Simulation summary

## calcium metaborate-I
DFT (r2SCAN) results
volumetric mass density: 2.71 g/cm^3
energy above the lowest-energy combination of other phases: 22 meV atom⁻¹
energy of cohesion: 6.60 eV atom⁻¹
expt.: density 2.702 g/cm³ (I)

## Sc₂Mg₂Pd₃ (space group R3̄m)
DFT (r2SCAN) results
remark: metallic, and in good metals electrons carry most of the heat
K/μ: 2.63
longitudinal acoustic velocity: 4.76 km s⁻¹
transverse acoustic velocity: 2.39 km s⁻¹
v_m: 2.68 km s⁻¹
Θ_D: 301 K
theoretical minimum κ_L: 0.75 W m⁻¹ K⁻¹

## Rb₂V₄O₉ (space group P4₂/m)
r²SCAN+U results
band gap pressure coefficient: -1.4 meV/GPa
calculated band gap volume deformation potential: 0.05 eV
calculated a_V (lowest direct gap): 0.07 eV
log-log slope of magnetic moment versus volume: 0.10
bulk modulus under hydrostatic loading: 38.7 GPa

## magnesium tellurite molybdate (space group P2₁2₁2), O vacancy (V_O), multiplicity 4, Wyckoff letter c, fractional position 0.15, 0.28, 0.57
r²SCAN+rVV10 with HSE06 band edges results
remark: further charges may be stable
PL FWHM (300 K, hole capture, initial charge +1): 0.70 eV

## Nb₅B₆(010) [Cmmm] deposited on InGaO₃(101̄0) [P6₃/mmc]
r²SCAN+rVV10 with HSE06 band edges results
remark: this method failed a lab check: a barrier's change between two metals on one substrate
electron barrier height: 0.234 eV
hole barrier height: 3.06 eV

## MnScIrO₆ (space group P3̄1c)
r²SCAN+U results
cell volume per atom: 10.4 Å³ per atom

## Pb₂FeH₆ (space group Fm3̄m)
DFT (r2SCAN) results
remark: doubtful
harmonic average of the effective mass of holes over crystal directions: 4.319 mₑ

## ordered In₀.₅Al₀.₅S (space group C2/c)
hybrid DFT (HSE06) results
calculated minimum direct band gap: 1.17 eV
calculated electronic band gap E_g with SOC included: 0.92 eV

## C₁₃H₉BrN₂O₂Te (space group P2₁/c)
r²SCAN+D3(BJ) results
electron effective mass: 3.31 mₑ

## amorphous Nb₂₈.₅₇O₇₁.₄₃ (at.%), interstitial Ag (Agᵢ)
hybrid DFT (HSE06) results
remark: this method failed its lab check; a learned potential made the glass
standard deviation of the (+3/+2) charge transition level above the VBM across sites: 0.59 eV
standard deviation of the (+2/+1) charge transition level above the VBM across sites: 0.41 eV
standard deviation of the (+3/+1) charge transition level above the VBM across sites: 0.17 eV

## molybdenum disilicide in contact with diamond(111)
r²SCAN with HSE06 band edges results
remark: this method failed its lab check
electron barrier height: 4.28 eV
hole barrier height: 1.02 eV

## SnVSbO₆ (space group P4₂nm)
hybrid DFT (HSE06) results
largest sphere-integrated V moment magnitude: 1.54 μB